{"compound": "SrLaAg₂P₂", "space_group": "P3̄m1", "method": "optPBE-vdW", "cell volume V (6 atoms) [Å³]": 140.5}